Compound, Symmetry, Functional, Result
GeHfO3, R3m, rSCAN, "unit cell volume (hexagonal axes, 15 atoms) 210.4 Å³; volume per atom 14.03 Å³"
NbPt2Al3, P4/mmm, r²SCAN, unit cell volume (6 atoms) 90.76 Å³
ScZr5N6, C2/m, r²SCAN, unit cell volume 286.3 Å³; number of atoms in the cell 24
Ti3V2As3, P63/mcm, r²SCAN, unit cell volume 239.0 Å³; number of atoms in the cell 16
VWO4, I41md, r2SCAN+U, unit cell volume (24 atoms) 262.1 Å³
Sr2Sc2Ag2TeSe5, Cm, PET-OMat-S+D3(BJ) (machine-learned potential), unit cell volume 574.6 Å³; number of atoms in the cell 24
V2NbTa2C5, Immm, MACE-MPA-0 (machine-learned potential), unit cell volume 209.3 Å³; number of atoms in the cell 20
RuPt, P4/nmm, r²SCAN, unit cell volume 57.56 Å³; number of formula units Z 2; volume per atom 14.39 Å³
KNaMn4O8, Pmmn, PBE+U, unit cell volume 376.9 Å³; number of formula units Z 2; volume per atom 13.46 Å³
RbMgPO4, Pna21, r²SCAN, unit cell volume 445.2 Å³; number of formula units Z 4
Ru4GeSn3, R3, LDA, "unit cell volume (hexagonal axes, 24 atoms) 381.0 Å³"
NaAlI4, I-4, GGA-PBEsol, unit cell volume (Z = 2) 542.8 Å³